DFT results

* Mo₂Mn₃Si (space group P6₃/mmc): r2SCAN meta-GGA theoretical density 8.22 g/cm³, energy above the convex hull of competing phases 54 meV/atom, atomisation energy per atom 4.42 eV/atom, density of states at the Fermi level 0.75 per eV per atom
* Cs₄Na₂BiSb (space group P6̄m2): r2SCAN+rVV10 shifted to the HSE06 gap index of refraction at 589 nm for light polarized perpendicular to the c-axis 3.03, real part of the refractive index for E ∥ c at 589 nm 3.34